DFT results

At the r2SCAN level, ordered Sr0.5Ca0.5Ga (space group Cmcm, No. 63) shows a nearest-neighbour Ga–Ga distance of 2.57 Å, a minimum calcium–gallium bond distance d_min of 3.22 Å and a minimum strontium–gallium bond distance d_min of 3.31 Å. At the r²SCAN+rVV10 level, AcTlCl (space group R-3m, No. 166) shows a nearest-neighbour Tl–Tl distance of 3.01 Å and a minimum actinium–chlorine bond distance d_min of 3.11 Å. At the r2SCAN level, Ti4PbCa3O12 (space group Pm, No. 6) shows a minimum titanium–oxygen bond distance d_min of 1.86 Å, a minimum calcium–oxygen bond distance d_min of 2.35 Å and a minimum lead–oxygen bond distance d_min of 2.42 Å. According to r2SCAN, PbCd2O4 (space group Pbam) has a minimum lead–oxygen bond distance d_min of 2.15 Å and a minimum cadmium–oxygen bond distance d_min of 2.27 Å. At the r2SCAN level, UAl3C3 (space group P63/mmc) shows a minimum aluminum–carbon bond distance d_min of 1.96 Å and a minimum uranium–carbon bond distance d_min of 2.59 Å. According to r²SCAN+rVV10, C15H14FNO2 (space group C2, No. 5) has a minimum hydrogen–oxygen bond distance d_min of 1.02 Å, a minimum carbon–hydrogen bond distance d_min of 1.08 Å, a minimum carbon–nitrogen bond distance d_min of 1.28 Å, a minimum carbon–oxygen bond distance d_min of 1.34 Å, a minimum carbon–fluorine bond distance d_min of 1.35 Å and a nearest-neighbour C–C distance of 1.38 Å. According to r2SCAN, IrAc2K2O7 (space group R-3c, No. 167) has a minimum iridium–oxygen bond distance d_min of 1.94 Å, a minimum actinium–oxygen bond distance d_min of 2.32 Å and a minimum potassium–oxygen bond distance d_min of 2.73 Å. According to r²SCAN+rVV10, Na2In2Se3S (space group C2) has a minimum indium–sulfur bond distance d_min of 2.47 Å, a minimum indium–selenium bond distance d_min of 2.58 Å and a minimum sodium–sulfur bond distance d_min of 2.76 Å. According to r2SCAN, WNb9 (space group P2_1/m, No. 11) has a minimum niobium–tungsten bond distance d_min of 2.78 Å and a nearest-neighbour Nb–Nb distance of 2.82 Å. According to r2SCAN, FeYB4 (space group Pbam, No. 55) has a nearest-neighbour B–B distance of 1.70 Å, a minimum iron–boron bond distance d_min of 2.24 Å and a minimum yttrium–boron bond distance d_min of 2.58 Å. According to r2SCAN, BiSn5La8 (space group I-4, No. 82) has a minimum lanthanum–tin bond distance d_min of 3.25 Å and a minimum lanthanum–bismuth bond distance d_min of 3.30 Å. According to r²SCAN+U, Ta2Fe2O7 (space group C2/m, No. 12) has a minimum tantalum–oxygen bond distance d_min of 1.85 Å and a minimum iron–oxygen bond distance d_min of 2.08 Å. At the r2SCAN level, GaRhCoNb (space group F-43m, No. 216) shows a minimum cobalt–gallium bond distance d_min of 2.64 Å, a minimum niobium–cobalt bond distance d_min of 2.64 Å and a minimum niobium–rhodium bond distance d_min of 2.64 Å. According to r²SCAN+rVV10, C26H36N2O4 (space group P-1, No. 2) has a minimum hydrogen–oxygen bond distance d_min of 1.03 Å, a minimum carbon–hydrogen bond distance d_min of 1.08 Å, a minimum carbon–nitrogen bond distance d_min of 1.28 Å, a minimum carbon–oxygen bond distance d_min of 1.34 Å and a nearest-neighbour C–C distance of 1.38 Å. At the r²SCAN+rVV10 level, Y4CO (space group P2/m, No. 10) shows a minimum yttrium–carbon bond distance d_min of 2.44 Å and a minimum yttrium–oxygen bond distance d_min of 2.45 Å. At the r²SCAN+U+rVV10 level, Fe2CsCl6 (space group C2, No. 5) shows a minimum iron–chlorine bond distance d_min of 2.17 Å and a minimum cesium–chlorine bond distance d_min of 3.39 Å. According to r2SCAN, CaYCuZn (space group P4mm) has a minimum yttrium–copper bond distance d_min of 2.93 Å, a minimum yttrium–zinc bond distance d_min of 3.03 Å and a minimum calcium–copper bond distance d_min of 3.19 Å. At the r²SCAN+rVV10 level, YGdCs2Te4 (space group P-3m1, No. 164) shows a minimum yttrium–tellurium bond distance d_min of 3.11 Å, a minimum gadolinium–tellurium bond distance d_min of 3.12 Å and a minimum cesium–tellurium bond distance d_min of 3.77 Å. At the r²SCAN+rVV10 level, C6H13N3O2S (space group P-1, No. 2) shows a minimum hydrogen–nitrogen bond distance d_min of 1.02 Å, a minimum carbon–hydrogen bond distance d_min of 1.09 Å, a minimum carbon–oxygen bond distance d_min of 1.23 Å, a minimum carbon–nitrogen bond distance d_min of 1.32 Å and a minimum oxygen–sulfur bond distance d_min of 1.51 Å. According to r2SCAN, Zn7AgCa2 (space group P-4m2, No. 115) has a nearest-neighbour Zn–Zn distance of 2.47 Å, a minimum silver–zinc bond distance d_min of 2.60 Å and a minimum calcium–zinc bond distance d_min of 3.18 Å. According to r2SCAN, Sr2PtAlO6 (space group R-3m) has a minimum aluminum–oxygen bond distance d_min of 1.87 Å, a minimum platinum–oxygen bond distance d_min of 1.96 Å and a minimum strontium–oxygen bond distance d_min of 2.71 Å. At the r2SCAN level, Rb3Tl3HgF8 (space group R-3m) shows a minimum mercury–fluorine bond distance d_min of 2.33 Å, a minimum rubidium–fluorine bond distance d_min of 2.77 Å and a minimum thallium–fluorine bond distance d_min of 2.77 Å. At the r2SCAN level, GaIn3Na4S8 (space group R-3m, No. 166) shows a minimum gallium–sulfur bond distance d_min of 2.53 Å, a minimum indium–sulfur bond distance d_min of 2.63 Å and a minimum sodium–sulfur bond distance d_min of 2.85 Å. According to r2SCAN, Al2Cu4La3 (space group C2/m, No. 12) has a minimum copper–aluminum bond distance d_min of 2.48 Å and a minimum lanthanum–copper bond distance d_min of 2.97 Å.